Simulation summary

When BaMgSbH (P3m1) is calculated with hybrid DFT (HSE06), the calculated band gap is 2.26 eV.

When 3C-SiC (F-43m, no. 216) (-2% uniaxial strain along [110]) is calculated with PET-MAD-S 1.6 (machine-learned potential), the energy relative to the unstrained cell is 5.755 meV/atom and the uniaxial stress, positive in tension is -8.936 GPa.

We ran DFT (r2SCAN) on breithauptite (NiSb) (P63/mmc) and found that its magnetic moment is 0.00 μB per atom.

We ran optB88-vdW on a (100) slab of cesium scandium fluoride CsScF4 (I-4m2, no. 119) (12.2 Å film) and found that its surface ionization energy is 8.00 eV.

When ordered Sc0.5In0.25Al0.25N (P3m1, no. 156) is calculated with WC, the electron effective mass is 0.25 electron masses.

We ran DFT (r2SCAN) on the tantalum chromium hydride TaCrH3 (P4/nmm, no. 129) and found that its largest atomic moment is 2.78 μB, its magnetisation is 0.00 T, its size of the spin polarisation at Fermi level is 0.0 % and its lead of parallel spins over the best other order is -412.7 meV per magnetic atom.

We ran HSEsol on Cu2LuBS4 (I-42m, no. 121) and found that its magnetic moment is 0.00 μB per atom.

We ran DFT (PBEsol) on the palladium aluminum oxide PdAlO2 (R-3m, no. 166) and found that its resistivity at 300 K of a square wire 8 nm wide is 10.8 μΩ cm.

When CuSr2O2Cl (R-3m, no. 166) is calculated with r2SCAN, quasi-harmonic to first order, the mean linear thermal expansion at 300 K by r2SCAN is 11.2 10⁻⁶/K, the mean linear thermal expansion from 300 to 1000 K by r2SCAN is 12.2 10⁻⁶/K, the mean Grüneisen parameter at 300 K by r2SCAN is 1.07 and the thermal pressure coefficient at 300 K by r2SCAN is 1.82 MPa/K.

When intermetallic KNaAgBi (P4/nmm, no. 129) is calculated with r2SCAN+rVV10, the magnetic moment is 0.00 μB per atom.

We ran DFT (r2SCAN) on Rh6NaSiP3 (P-6m2, no. 187) and found that its density is 8.28 g/cm³, its cohesive energy is 5.23 eV/atom and its states at Fermi level is 0.40 per eV per atom.

When intermetallic Mg2Zr3 (I4/mmm, no. 139) is calculated with DFT (r2SCAN), the calculated band gap is 0.00 eV.